First-principles data

crystal	space group	case	method	remark	result
CsCrH2F6	C2/c	-	r2SCAN+U+rVV10	-	shortest H–F bond length 0.97 angstrom; shortest Cr–F bond length 1.88 angstrom; shortest Cs–F bond length 2.99 angstrom
Ni₃Ga/6H-SiC (000-1) interface	-	-	r2SCAN with HSE06 band edges	this method failed its lab check	electron barrier height 0.82 eV; hole barrier height 2.09 eV
EuCuIn₄	Cmcm	-	r2SCAN	-	elastic stiffness C44 22.9 GPa; elastic stiffness C55 41.4 GPa; elastic stiffness C66 24.4 GPa
Ba₂Pd₁₂As₇	P-3	-	r2SCAN	-	density of electronic states at εF 0.58 per eV per atom
a-Te₂₉As₂₄Sb₂₄Se₂₃	-	-	r2SCAN+rVV10	a learned potential made the glass; this method failed its lab check; its conductivities tend to be low	harmonic Allen-Feldman heat conductivity at 300 K 0.148 W/m·K; thermal diffusivity D at T = 300 K 0.116 mm²/s
K₂InVBr₆	P-1	-	r2SCAN+U+rVV10	-	E above hull 122 meV atom⁻¹; theoretical density 3.74 g/cm³
ZrSiTe	P4/nmm	neutral Zr vacancy, Zr-rich	r2SCAN+rVV10	-	energy of formation with atoms fixed at their unrelaxed positions 5.15 eV; total moment difference (final − initial) 0.0 μB
MgGa₂Se₄	R-3m	-	r2SCAN+rVV10 and r2SCAN	-	dimensionless Fröhlich coupling strength for electrons 0.421; stabilisation energy of the electron polaron 13 meV; electron polaron effective mass 0.15 m₀; average ħω_LO 31 meV
Mo₂Mn₂₁C₆	Fm-3m	-	r2SCAN	-	EFG tensor eigenvalue Vzz for Mo 0.60 ×10²¹ V/m²; asymmetry parameter of the electric field gradient at Mo 0.69; magnitude of the Mo quadrupole coupling constant 0.319 MHz; highest nuclear quadrupole resonance frequency of molybdenum 0.089 MHz; EFG tensor eigenvalue Vzz for C 0.59 ×10²¹ V/m²; asymmetry parameter of the electric field gradient at C 0.03
PbTa/amorphous SiO₂	-	-	r2SCAN with HSE06 band edges	a learned potential made the glass; doubtful	hole barrier height 5.141 eV
K₂V(CO₃)(PO₄)	P2₁/m	-	r2SCAN+U	-	EFG tensor eigenvalue Vzz for K 1.84 ×10²¹ V/m²; asymmetry parameter of the electric field gradient at K 0.41; magnitude of the K quadrupole coupling constant 2.69 MHz; highest nuclear quadrupole resonance frequency of potassium 1.38 MHz; EFG tensor eigenvalue Vzz for V -7.29 ×10²¹ V/m²; asymmetry parameter of the electric field gradient at V 0.41
ZnInGeAs3	Cm	-	r2SCAN + SOC	The undoped crystal's own electrons and holes change the coefficient by 10 μV/K or more up to 10¹⁹ per cm³ at 300 K, up to 10¹⁹ at 600 K and up to 10²⁰ at 900 K, and the second set's often at heavier doping and lower temperature too. Those values, of which some even have their sign reversed, hang on the gap, and on giving electrons and holes the same relaxation time. r2SCAN usually makes a gap too narrow. HSE06 gives these bands a gap of 0.25 eV	undoped electrical conductivity over relaxation time at 300 K 0.52 ×10¹⁸ per Ω m s; undoped electrical conductivity over relaxation time at 600 K 2.0 ×10¹⁸ per Ω m s; undoped electrical conductivity over relaxation time at 900 K 4.6 ×10¹⁸ per Ω m s
Ba₃PbO₄	Amm2	-	vdW-DF-C09	doubtful: it includes the strain energy of another functional's geometry	excess enthalpy over a mechanical mixture of Pbcm PbO and Pbcm BaO -39.51 meV atom⁻¹
NiAl₂	Cmmm	-	PBEsol	-	average volume per atom 13.0 Å³/atom
SrMg4In8	I4/mmm	-	r2SCAN	-	unscreened intraband plasma energy 6.12 eV; lowest volume plasmon energy Ep 11.13 eV; −ε1/ε2 at 633 nm 0.78; opaque-surface solar absorptance α_sol 20 %; visible light transmittance of a 10 nm film 14 %; spectral width of the hyperbolic regime 0.00 eV
RuCoNi₂Al₄	Amm2	-	r2SCAN	-	net magnetization 0.12 μB per atom
MnPdO4	P21/c	transition: Néel	HSE06 fit to orders	-	Curie-Weiss temperature from HSE06 energy mapping -42 K
BeNi₇C₃₂O₃₂	R3	-	GW (G₀W₀@r2SCAN)	-	computed bandgap energy 3.81 eV
NaLiTlF₅	C2/c	-	r2SCAN shifted to the HSE06 gap	-	refractive index extrapolated to infinite wavelength 1.47; ε_inf 2.17; RI at 589 nm 1.49; zero-frequency electronic birefringence Δn(0) 0.034; Δn(589 nm) 0.036; Abbe number 46
Fe₃CoPd₂Ni₆	Pm	neutral Ni antisite on the Pd site (Ni_{Pd}) (next to 2 Co, 4 Fe, 4 Ni and 2 Pd), 24-site supercell	PBEsol	-	electronic density of states near the Fermi level (within about 0.4 eV) 0.825 states/eV per atom; spin polarisation in the vicinity of the Fermi level -56.54 %; cell spin magnetic moment 29.8 μB; maximum spin magnetic moment on a single atom 2.965 μB
Y2NiGe3	Pmm2	-	r2SCAN	-	L* 74; colour parameter a* 3; CIELAB b* 2; C*ab 4
La3AuN	Ima2	-	r2SCAN+rVV10	-	L* 76; colour parameter a* -3; CIELAB b* 10; C*ab 10
Pt7Co	I4/mmm	-	r2SCAN	not the ground state	electronic density of states near the Fermi level (within about 0.4 eV) 1.107 states/eV per atom; Voigt–Reuss–Hill shear modulus 79.71 GPa; modulus of elasticity (Hill average) 216.8 GPa; maximum spin magnetic moment on a single atom 2.402 μB; Poisson's ratio νH in the Hill approximation 0.360; longitudinal sound speed in the polycrystalline material 4.291 km s⁻¹
Zr2NbGe2	P4/mbm	-	PBEsol	-	formation energy -0.84 eV/atom
Y₂Mg₂Pd₃	C2/m	-	r2SCAN	-	average net Bader charge per Y atom 1.65 e; average net Bader charge per Mg atom 1.15 e; average net Bader charge per Pd atom -1.87 e
Cd(CH₄N₂S)₂(SCN)₂	P-1	p-type conduction	r2SCAN + SOC	The holes are so heavy that they may hop rather than move in bands, which the calculation assumes	S (600 K, doping 1e+18 cm⁻³) 841 μV K⁻¹; S (600 K, doping 1e+19 cm⁻³) 643 μV K⁻¹; S (600 K, doping 1e+20 cm⁻³) 445 μV K⁻¹; S (600 K, doping 1e+21 cm⁻³) 248 μV K⁻¹
BiThTe	P4/nmm	-	r2SCAN+rVV10	-	barycentre of the filled part of the Th 5f band referenced to the Fermi energy -2.10 eV; tellurium 5s occupation number per atom 1.7; barycentre of the filled part of the Te 5s band referenced to the Fermi energy -12.28 eV; tellurium 5p occupation number per atom 4.4; barycentre of the filled part of the Te 5p band referenced to the Fermi energy -4.03 eV
SrTe₂F₁₀	C2/c	-	r2SCAN+rVV10	-	tellurium 5s occupation number per atom 1.6; band center ε_5s − E_VBM of occupied Te states -7.34 eV; tellurium 5p occupation number per atom 1.5; band center ε_5p − E_VBM of occupied Te states -4.58 eV; fluorine 2p occupation number per atom 5.6; band center ε_2p − E_VBM of occupied F states -3.07 eV
Ca2MgAl2Si3O12	P-1	-	r2SCAN	-	hole effective mass along a direction 20° from [110] 6.9 m₀; hole effective mass along a direction 15° from [1−10] 28 m₀; hole effective mass along a direction 16° from [01−1] 41 m₀
Cd/Cd₂SeTe (001) interface	-	-	r2SCAN with HSE06 band edges	this method failed a lab check: a barrier's change between two contacts on one III–V crystal; this method failed a lab check: a barrier's change between two nitrides or other such compounds on Si or Ge	hole barrier height 1.23 eV
Heusler Ru₂TiSn	Fm-3m	-	vdW-DF3-opt2	-	formation energy -0.56 eV/atom
La₅O₂NS₄	C2/m	-	HSE06+D3	-	computed direct band gap 2.74 eV; theoretical density 5.70 g/cm³; decomposition energy ΔEd (compound minus competing phases) 1 meV atom⁻¹